[r²SCAN+rVV10] Cd3Se2S (Cc), Ni interstitial: binding energy of a single interstitial Ni atom = -1.86 eV, ΔV on adding one Ni atom = 12.4 Å3, change in total magnetic moment of the cell on adding one Ni atom = 0.00 μB